Calculated properties

Compound & Symmetry & System & expt. & Functional & Result \\
\hline
wurtzite SiC & - & +1.5% shear deformation between [1$\bar{1}$00] and [0001] & unstrained SiC (4H, P63mc): hole mass = 1 m_e (300 K) & SCAN & hole mass (harmonic mean over directions) 0.670 m_e; energy relative to the unstrained cell 1.246 meV/atom; shear stress 2.480 GPa \\
wurtzite AlN & P63mc & - & - & BLYP & hole mass (harmonic mean over directions) 0.628 m_e \\